Within the study of adsorption in HSE06 (starting from r2SCAN's structures), the (001) surface of PdCu47Ge6 [P1] is found to have a CO adsorption energy (HSE06) of -0.52 eV.